Calculated properties

formula & space group & functional & remark & result \\
\hline
Ca$_2$Al$_2$Sn$_2$O$_9$ & Pbcn & r2SCAN+rVV10 & - & total spin moment 0.00 μB per formula unit \\
SrSc$_2$O$_2$ & Cmmm & r2SCAN & the magnetic order is undecided & total magnetic moment 0.2 μB per formula unit \\
Li$_2$MnPoO$_6$ & Pnn2 & r2SCAN & - & magnetic moment 0.00 μB per formula unit \\
HfCo$_2$Zn & Fm$\bar{3}$m & r2SCAN & - & total spin moment 0.00 μB/formula unit \\
BiHgSbS4 & Cm & r2SCAN+rVV10 & - & net magnetic moment 0.00 μB per formula unit \\
AgPbO2 & R-3m & r2SCAN & - & total magnetic moment 0.00 μB per formula unit \\
Li$_3$NbO$_4$ & Pmn2$_1$ & HSE06 & - & net moment 0.00 μB/formula unit \\
Sc$_2$ZrTiAg$_8$ & I4/mmm & AM05 & another spin order may be lower & magnetic moment 1.03 μB/formula unit \\
YCrB$_4$ & Pbam & r2SCAN & - & magnetic moment 0.00 μB per formula unit \\
MgNb$_2$O$_4$ & Pm & r2SCAN & - & net magnetic moment 0.00 μB per formula unit \\
Bi$_2$Hg$_4$TaF$_{12}$ & P1 & r2SCAN+rVV10 & - & net magnetic moment 0.00 μB per formula unit \\
Mn$_4$GeTe$_5$ & R$\bar{3}$m & r2SCAN & not the ground state & total spin moment 20.00 μB/formula unit \\
Gd$_2$MoO$_6$ & I4$_1$/acd & r2SCAN+U & - & magnetic moment 0.00 μB per formula unit \\
Pa2ICl8 & C2/m & r2SCAN+rVV10 & - & magnetic moment 1.00 μB per formula unit \\
Li$_2$PdH$_6$ & Fm$\bar{3}$m & r2SCAN & - & net magnetisation per formula unit 0.00 Bohr magnetons \\
Mn3Ga & Pm-3m & r2SCAN & other calculations of this phase find no net moment & total magnetic moment 10.26 μB/formula unit \\
MgCoO$_2$ & Pmc2$_1$ & PBEsol & not the ground state & M$_{tot}$ 3.0 μB per formula unit \\
Zr$_3$SnO$_8$ & P2 & r2SCAN & - & magnetic moment 0.00 μB/formula unit \\
LaRuAl & Pnma & r2SCAN & - & magnetic moment 0.00 μB per formula unit \\
CdCuSn$_2$O$_6$ & R3 & r2SCAN+rVV10 & another spin order may be lower & net moment 1.0 μB/formula unit \\
ZrMn$_6$Sn$_6$ & P6/mmm & LDA & other calculations of this phase find no net moment & magnetic moment per formula unit 13.24 μB \\
PbMn$_2$I$_6$ & C2/m & MS0 & other calculations of this phase find no net moment & net magnetic moment 10.00 μB per formula unit \\
NaTbSe2 & R-3m & WC & other calculations of this phase find no net moment & magnetic moment 6.0 μB/formula unit \\
Sr$_4$Cu$_3$ReO$_{12}$ & I4/mmm & r2SCAN+U & - & total magnetic moment 0.00 μB per formula unit \\
RbCrI$_3$ & P2$_1$/c & r2SCAN+rVV10 & - & magnetic moment per formula unit 0.00 μB \\
Co$_2$AlSn & Cmcm & r2SCAN & another spin order may be lower & net magnetisation per formula unit 1.38 Bohr magnetons \\
IrTeBr & P6$_3$mc & r2SCAN+rVV10 & - & magnetic moment 0.00 μB per formula unit \\
TlMnF3 & Pm-3m & HSE06 & - & net magnetic moment 0.00 μB per formula unit \\
Na$_3$N & Pm$\bar{3}$m & B3LYP & - & magnetic moment per formula unit 0.00 μB \\
GdScCu$_4$ & Pnnm & PBEsol & another spin order may be lower & net moment per formula unit 7.18 μB \\
LaCoIn & C2/m & r2SCAN & - & M$_{tot}$ 0.00 μB per formula unit \\
NdCrMnB$_6$ & Imm2 & r2SCAN & 4f moments left out & magnetic moment per formula unit 0.00 μB \\